DFT results

formula & symmetry & functional & result \\
\hline
trigonal MgScInI6 & P312 & r²SCAN+rVV10 & electric field gradient (EFG) V_zz at magnesium nuclei -0.048 ×10²¹ V/m²; (V_xx − V_yy)/V_zz at the Mg site 0.00; magnitude of C_Q(Mg) 0.229 MHz; highest nuclear quadrupole resonance frequency of magnesium 0.069 MHz; electric field gradient (EFG) V_zz at scandium nuclei -0.059 ×10²¹ V/m²; (V_xx − V_yy)/V_zz at the Sc site 0.00 \\
tetragonal LaSn2Sb & P4/mmm & r²SCAN+rVV10 & electric field gradient (EFG) V_zz at lanthanum nuclei 4.00 ×10²¹ V/m²; (V_xx − V_yy)/V_zz at the La site 0.00; magnitude of C_Q(La) 19.9 MHz; highest nuclear quadrupole resonance frequency of lanthanum 4.27 MHz; electric field gradient (EFG) V_zz at tin nuclei 15.8 ×10²¹ V/m²; (V_xx − V_yy)/V_zz at the Sn site 0.30 \\
hexagonal Y3Mg3Cu2Ga & P-62m & r2SCAN & electric field gradient (EFG) V_zz at copper nuclei 2.88 ×10²¹ V/m²; (V_xx − V_yy)/V_zz at the Cu site 0.00; magnitude of C_Q(Cu) 15.3 MHz; highest nuclear quadrupole resonance frequency of copper 7.66 MHz \\
tetragonal CaAu6Ge2 & P4/mmm & r2SCAN & electric field gradient (EFG) V_zz at calcium nuclei -0.84 ×10²¹ V/m²; (V_xx − V_yy)/V_zz at the Ca site 0.00; magnitude of C_Q(Ca) 0.833 MHz; highest nuclear quadrupole resonance frequency of calcium 0.179 MHz; electric field gradient (EFG) V_zz at germanium nuclei 4.34 ×10²¹ V/m²; (V_xx − V_yy)/V_zz at the Ge site 0.00 \\